Simulation summary

compound & space group & functional & result \\
\hline
C10H9N3O4 & P-1 & r2SCAN+rVV10 & carbon 2p occupation number per atom 2.6; C 2p-band center vs. VBM (occupied states) -4.54 eV; hydrogen 1s occupation number per atom 0.6; H 1s-band center vs. VBM (occupied states) -6.37 eV; oxygen 2p occupation number per atom 4.5; O 2p-band center vs. VBM (occupied states) -2.83 eV \\
ZrSn2O6 & P-31m & r2SCAN shifted to the HSE06 gap & E$_{onset}$ (direct absorption, α = 1/μm) 5.10 eV; computed absorption edge offset above E$_g$ 0.09 eV; E$_{onset}$ (direct absorption, α = 10/μm) 5.65 eV; linear absorption coefficient (direct transitions, 589 nm) 0.00 per μm; theoretical maximum power conversion efficiency of a 0.5 μm thick solar cell from direct absorption 0.0 % \\